Within r2SCAN, against HSE06's band edges, an indium dopant on a magnesium site in PdF2-type MgF2 is found to have a defect's donor level, below the conduction-band bottom of 2.58 eV, a defect's acceptor level, above the valence-band top of 6.91 eV, a defect's deepest level, from the nearer band edge of 2.58 eV, a peak of the defect's emission of 4.62 eV and a defect's classical barrier to capture of 2.44 eV.

Within r2SCAN+rVV10, C15H16Cl4S2Sn (C2/c) is found to have an electrons per atom (filled shells, S 3p) of 4.0, an electrons per atom (filled shells, Cl 3p) of 5.5 and a band centre from the valence band top (filled shells, Cl 3p) of -2.28 eV.

Within HSE, TiMnN2 (Pnma) is found to have a calculated band gap of 0.00 eV.

InAu2Mg4 (R-3m) was studied in r²SCAN, where its electrons per atom (filled shells, Au 5d) equals 9.8, its band centre from the Fermi level (filled shells, Au 5d) equals -5.28 eV, its electrons per atom (filled shells, In 5s) equals 1.6, its band centre from the Fermi level (filled shells, In 5s) equals -6.06 eV, its electrons per atom (filled shells, In 5p) equals 3.5 and its band centre from the Fermi level (filled shells, In 5p) equals -3.08 eV.

MnNi2F6 (P-31m) was studied in r2SCAN+U (remark: without LO-TO splitting), where its highest zone-center phonon equals 482 cm-1.

Au2BaSi2 (I4/mmm) was studied in vdW-DF2, where its lowest optical phonon at the zone centre (negative if imaginary) equals 41.76 cm⁻¹.

Within r²SCAN, AlCr4Mo (F-43m) is found to have a nearest neighbours (Cr–Cr) of 2.37 Å, a nearest neighbours (Cr–Al) of 2.79 Å and a nearest neighbours (Mo–Cr) of 2.79 Å.

Within r²SCAN, Ga2ZnPdY (I-4m2) is found to have a bulk modulus of 102 GPa.

Holes in SnZnLi2 (Fm-3m) was studied in r2SCAN + spin-orbit coupling (remark: The undoped crystal's own electrons and holes change the coefficient by 10 μV/K or more up to 10²¹ per cm³ at 300 K, up to 10²¹ at 600 K and up to 10²¹ at 900 K, and the second set's often at heavier doping and lower temperature too. Those values hang on the overlap, and on giving electrons and holes the same relaxation time. r2SCAN can close a real gap. HSE06 gives these bands no gap), where its Seebeck coefficient at 300 K (doping 1e+18 per cm³) equals 2 μV/K, its Seebeck coefficient at 300 K (doping 1e+19 per cm³) equals 2 μV/K, its Seebeck coefficient at 300 K (doping 1e+20 per cm³) equals 3 μV/K and its Seebeck coefficient at 300 K (doping 1e+21 per cm³) equals 3 μV/K.

Within r2SCAN+rVV10, KTeF5 (Pbcm) is found to have a Fröhlich coupling α of the electrons of 4.13, a binding of the electrons' large polaron of 196.1 meV, a mass of the electrons' large polaron of 2.626 mₑ, a Fröhlich coupling α of the holes of 7.80, a mean energy of the longitudinal polar phonons of 45 meV and a static permittivity behind the polarons of 4.4.

tetragonal scheelite BiVO4 (I41/a) was studied in SevenNet-0 (machine-learned potential), where its lowest optical phonon at the zone centre (negative if imaginary) equals 56.60 cm⁻¹.

A zirconium-on-strontium antisite defect in orthorhombic perovskite ZrSrO3 (Pnma) (in the growth environment that most promotes this defect) was studied in r2SCAN with HSE06 band edges (remark: further charges may be stable), where its formation energy with Fermi level in mid gap equals -2.03 eV.

Ca2Pd3O8 (R-3m) was studied in r2SCAN + spin-orbit coupling (remark: The undoped crystal's own electrons and holes change the coefficient by 10 μV/K or more up to 10¹⁹ per cm³ at 900 K, and the second set's often at heavier doping and lower temperature too. Those values, of which some even have their sign reversed, hang on the gap, and on giving electrons and holes the same relaxation time. r2SCAN usually makes a gap too narrow. HSE06 gives these bands a gap of 2.78 eV; The holes are so heavy that they may hop rather than move in bands, which the calculation assumes), where its undoped carriers of each sign (600 K) equals 8.4e+15 per cm³ and its undoped carriers of each sign (900 K) equals 7.9e+17 per cm³.

CeSF (P4/nmm) was studied in r2SCAN+U and PBEsol+U, where its static dielectric constant equals 19.5.

In3Pd2Gd (P6/mmm) was studied in SevenNet-l3i5 (machine-learned potential), where its shear modulus (Hill average) equals 28.10 GPa, its Young's modulus (Hill average) equals 76.66 GPa, its elastic constant C11 equals 121.3 GPa, its elastic constant C12 equals 72.22 GPa, its elastic constant C13 equals 75.30 GPa and its elastic constant C33 equals 171.3 GPa.

Within r²SCAN, Zn8Mg3Y (R3m) is found to have a shear modulus of 41.2 GPa, a Young's modulus of 104 GPa, a Poisson ratio of 0.27, a density of 5.62 g/cm³, a hydrostatic bulk modulus of 74.5 GPa and a universal anisotropy index of 0.26.

Y12Ni6Sn (Im-3) was studied in r²SCAN, where its mean Bader charge (Y) equals 1.26 e, its mean Bader charge (Ni) equals -1.88 e and its mean Bader charge (Sn) equals -2.43 e.

Within r²SCAN, AgRhLa4 (F-43m) (remark: elastically unstable) is found to have a density of 7.18 g/cm³.

Within HSE06 + spin-orbit coupling, Mg2SrSb2 (P-3m1) is found to have a undoped Seebeck coefficient (600 K) of -208 μV/K and a undoped Seebeck coefficient (900 K) of -188 μV/K.

Within r²SCAN, Mo3Ta5 (P4/mmm) is found to have a formation energy of -0.17 eV/atom.

Ga4Au3MgLa2 (P-4m2) was studied in r²SCAN, where its interband ε2 (0.5 eV) equals 48, its interband ε2 (0.75 eV) equals 35, its interband ε2 (1 eV) equals 24, its interband ε2 (1.25 eV) equals 19, its interband ε2 (1.5 eV) equals 18 and its interband ε2 (2 eV) equals 17.

A sheet of DySBr (Pmmn) (2 ML) was studied in rVV10, where its largest spin moment on one atom equals 4.839 μB.

K2CoSnO4 (I-4) was studied in r2SCAN+U, where its effective density of valence states at 300 K equals 4.4e+20 per cm³, its distance to the next valence band of its spin equals 0.23 eV and its distance to the valence top of the other spin equals 0.20 eV.

pyrochlore Mn2Tm2O7 (evaluated at temperature T = 600 K) was studied in r2SCAN+U, where its lattice thermal conductivity equals 2.5 W/(m K), its isotopically pure lattice thermal conductivity equals 2.5 W/(m K), its lattice thermal conductivity in 100 nm grains equals 2.0 W/(m K), its lattice thermal diffusivity equals 0.70 mm²/s, its isochoric heat capacity equals 3.55 MJ/(m³ K) and its heat capacity weighted anharmonic linewidth percent of frequency equals 5.5.